- Y4Si2N in I4/mmm: PET-OMAD-S (machine-learned potential) lowest optical phonon at the zone centre (negative if imaginary) 106.7 cm⁻¹